PET-MAD-S 1.6 (machine-learned potential) predicts that In₃NPAs (Cm) has a conventional cell volume (12 atoms) of 270.8 Å³ and a volume per atom of 22.57 Å³. MACE-MPA-0 (machine-learned potential) gives AuSbAsCl (R3m) (remark: doubtful: it relaxed to a cell whose proportions differ from the given one's by over 8%) a conventional cell volume (hexagonal axes) of 356.3 Å³ and a number of atoms in the cell of 12. HISS gives Au7Li (I4/mmm) a conventional cell volume (16 atoms) of 271.7 Å³ and a volume per atom of 16.98 Å³. rVV10 predicts that TiV₂SnS₈ (P2/m) has a conventional cell volume of 238.6 Å³ and a number of formula units Z of 1.